Simulation summary

Compound & Space group & System & Method & Remark & Result \\
\hline
orthorhombic Cs$_2$RbInP$_2$ & Ibam, orthorhombic & Sn$_\text{In}$ defect & DFT-HSE06 & further charges may be stable & transition level above valence band (+1/0) 1.53 eV; transition level below conduction band (+1/0) 0.03 eV \\
sulvanite (Cu$_3$VS$_4$) & - & Si$_\text{V}$ defect & r2SCAN with HSE06 band edges & - & transition level above valence band (0/-1) 0.80 eV; transition level below conduction band (0/-1) 1.23 eV \\
cristobalite-type germanium oxide & P4$_1$2$_1$2, tetragonal & F$_\text{O}$ defect & r2SCAN with HSE06 band edges & - & transition level above valence band (+1/-1) 3.86 eV; transition level below conduction band (+1/-1) 1.59 eV \\
hexagonal Ca$_3$Ge$_4$ & P6$_3$/m, hexagonal & B$_\text{Ge}$ defect, site 2d at 2/3 1/3 0.25 & r2SCAN with HSE06 band edges & - & transition level above valence band (0/-1) 0.02 eV; transition level below conduction band (0/-1) 0.68 eV \\